{"formula": "I4/mmm Mn2Au(001)/Pmn21 silver thiophosphate (110)", "xc": "r2SCAN+rVV10", "d_min (film–substrate) [Å]": 2.32, "interface dipole barrier [eV]": -0.643}
{"formula": "R-3m LiPb(10-11)/Cm InGa3N4(010) [wurtzite (11-20)]", "xc": "r2SCAN+rVV10", "d_min (film–substrate) [Å]": 1.85, "interface dipole barrier [eV]": -1.50}
{"formula": "P3121 aluminum phosphate (0001)/P3121 aluminum arsenate (0001)", "xc": "r2SCAN+rVV10", "d_min (film–substrate) [Å]": 1.74}
{"formula": "Pm-3m HoRh(110)/Cmcm indium vanadate (001)", "xc": "r2SCAN+rVV10", "d_min (film–substrate) [Å]": 2.14, "interface dipole barrier [eV]": -1.16}
{"formula": "Fm-3m Cu(100) on I4/mmm Ba2ZrS4(001)", "xc": "r2SCAN+rVV10", "d_min (film–substrate) [Å]": 2.46, "interface dipole barrier [eV]": 1.92}
{"formula": "P4/nmm HfSiS(001) on P-4m2 AlInP2(001) [zincblende (100)]", "xc": "r2SCAN+rVV10", "d_min (film–substrate) [Å]": 2.87, "interface dipole barrier [eV]": -0.210}
{"formula": "Pnma nickel germanide (001)/Pmc21 AlGaN2(100) [wurtzite (11-20)]", "xc": "r2SCAN+rVV10", "d_min (film–substrate) [Å]": 1.94, "interface dipole barrier [eV]": -0.0632}
{"formula": "Fd-3m ScNi2(110)/P42/nmc zinc phosphide (100)", "xc": "r2SCAN+rVV10", "d_min (film–substrate) [Å]": 2.20, "interface dipole barrier [eV]": -0.62}